[optB88-vdW] TaRu₃Al₂ (P4/mmm, #123): density of states within about 0.4 eV of the Fermi level = 0.407 states/eV per atom